crystal	symmetry	theory	remark	result
strontium gold telluride (SrAu4Te)	#216	r2SCAN meta-GGA	metallic, and in good metals electrons carry most of the heat	ratio of bulk modulus to shear modulus 4.09; v_l 3.12 km/s; shear-wave speed c_s 1.34 km/s; Debye-averaged speed of sound 1.51 km/s; T_D 161 K; minimum lattice contribution to the thermal conductivity 0.41 W/m·K
P-3m1 La2O3(0001) on Amm2 BaTiO3(100)	-	r2SCAN+rVV10 with HSE06 band edges	-	valence band offset ΔE_v (positive if lower in BaTiO3) -0.248 eV; conduction band offset ΔE_c (positive if lower in BaTiO3) 1.51 eV